First-principles data

| Formula | Space group | Theory | Result |
|---|---|---|---|
| NbMo2CN2 | P-6m2 | PBEsol | DOS near EF (about ±0.2 eV) 0.292 states/eV per atom; Voigt–Reuss–Hill shear modulus 244.6 GPa; VRH Young's modulus 600.1 GPa; elastic modulus C11 670.2 GPa; elastic modulus C12 190.0 GPa; elastic modulus C13 186.2 GPa |
| L12 TiPd3 | - | AM05 | DOS near EF (about ±0.2 eV) 0.583 states/eV per atom; Fermi velocity averaged over the Fermi surface 2.045 10⁵ m/s |